First-principles data

| Crystal | Symmetry | Theory | Cell volume [Å³] | Number of atoms in the cell |
|---|---|---|---|---|
| Ta3Nb8 | C2/m | GGA-PBEsol | 386.0 | 22 |